Simulation summary

When orthorhombic calcium gallate (space group Ama2) is calculated with r²SCAN, the field gradient Vzz (Ca) is 2.53 ×10²¹ V/m², the field gradient's asymmetry (Ca) is 0.44, the quadrupole coupling size (Ca) is 2.50 MHz, the highest NQR line (Ca) is 0.525 MHz, the field gradient Vzz (Ga) is -3.86 ×10²¹ V/m² and the field gradient's asymmetry (Ga) is 0.85.

We ran r2SCAN+rVV10 on triclinic C₁₂H₁₃N₃O₃ (space group P1̄) and found that its mean Bader basin volume (C) is 9.7 Å³, its mean Bader basin volume (H) is 4.5 Å³, its mean Bader basin volume (O) is 18.5 Å³ and its mean Bader basin volume (N) is 12.8 Å³.